Compound; Symmetry; Functional; Result
trigonal Cs2MgVCl6; P-3m1, No. 164; r2SCAN+U+rVV10; "Vzz(Cl) -5.37 ×10²¹ V/m²; Cl quadrupolar asymmetry parameter ηQ 0.56; Cl quadrupolar coupling magnitude 10.6 MHz; highest-frequency Cl NQR line 5.58 MHz"
monoclinic MgZrNb2O8; P2, No. 3; r2SCAN; formation energy per atom -3.16 eV atom⁻¹